Computed values

PBEsol+DMFT predicts that IrFe3Ti4 [P4/mmm] has an electronic specific-heat coefficient γ of 22.320 mJ/(mol K²).
PBEsol+DMFT gives FeCoGaSi [F-43m] an electronic specific-heat coefficient γ of 7.504 mJ/(mol K²).
PBEsol+DMFT predicts that ReFeCo [P3m1] has an electronic specific-heat coefficient γ of 22.131 mJ/(mol K²).
PBEsol+DMFT predicts that WV4 [R-3m] (P = 3 GPa) has an electronic specific-heat coefficient γ of 21.435 mJ/(mol K²).
PBEsol+DMFT gives CdTi2Si [R-3m] an electronic specific-heat coefficient γ of 7.540 mJ/(mol K²).
PBEsol+DMFT predicts that NbAu5 [Cmmm] has an electronic specific-heat coefficient γ of 20.298 mJ/(mol K²).
PBEsol+DMFT predicts that MnP-type rhodium monoarsenide (RhAs) has an electronic specific-heat coefficient γ of 2.128 mJ/(mol K²).
PBEsol+DMFT predicts that CuPtO2 [R-3m] has an electronic specific-heat coefficient γ of 15.352 mJ/(mol K²).
PBEsol+DMFT gives dicobalt boride (Co2B) [I4/mcm] (-1% [110] uniaxial strain) an electronic specific-heat coefficient γ of 31.68 mJ/(mol K²). In the lab, unstrained Co2B (I4/mcm) shows a Sommerfeld coefficient of 13.401 mJ/(mol K²).
PBEsol+DMFT predicts that dicobalt germanide (Co2Ge) [Pnma] (+0.8% [010] uniaxial strain) has an electronic specific-heat coefficient γ of 19.428 mJ/(mol K²).
PBEsol+DMFT gives GaNiZr4N2 [P-6m2] (biaxially strained by +1.5% in the (0001) plane, cell otherwise fixed) an electronic specific-heat coefficient γ of 19.624 mJ/(mol K²).
PBEsol+DMFT predicts that Fe2Mg2Ge2N [C2/m] (+1.5% equibiaxial strain in (010)) has an electronic specific-heat coefficient γ of 14.798 mJ/(mol K²).
PBEsol+DMFT predicts that CuAuO2 [P63/mmc] has an electronic specific-heat coefficient γ of 20.696 mJ/(mol K²).
PBEsol+DMFT predicts that Ni6CrTa [Pmm2] has an electronic specific-heat coefficient γ of 41.312 mJ/(mol K²).
PBEsol+DMFT predicts that NiCo3Zr4Si4 [I-42m] (+0.5% equibiaxial strain in (001)) has an electronic specific-heat coefficient γ of 69.23 mJ/(mol K²).
PBEsol+DMFT gives chromium disilicide (CrSi2) [I4/mmm] an electronic specific-heat coefficient γ of 0.759 mJ/(mol K²).
PBEsol+DMFT predicts that Sr2Rh3Zn [R-3m] has an electronic specific-heat coefficient γ of 9.078 mJ/(mol K²).
PBEsol+DMFT gives PdAsS [P213] an electronic specific-heat coefficient γ of 3.492 mJ/(mol K²).
PBEsol+DMFT predicts that CrBO4 [I-4] has an electronic specific-heat coefficient γ of 46.614 mJ/(mol K²).
PBEsol+DMFT predicts that Ta7Ni [I4/mmm] (on the lattice of V7Ni) has an electronic specific-heat coefficient γ of 11.328 mJ/(mol K²).
PBEsol+DMFT gives Co6PdPtNi [Cm] an electronic specific-heat coefficient γ of 154.80 mJ/(mol K²).
PBEsol+DMFT predicts that Fe7Zr4Ge6 [Im-3m] (+4.5% equibiaxial strain in (001)) has an electronic specific-heat coefficient γ of 229.2 mJ/(mol K²).
PBEsol+DMFT predicts that Cu7Co [P2/m] has an electronic specific-heat coefficient γ of 29.432 mJ/(mol K²).
PBEsol+DMFT gives C11b molybdenum digermanide (MoGe2) an electronic specific-heat coefficient γ of 1.335 mJ/(mol K²).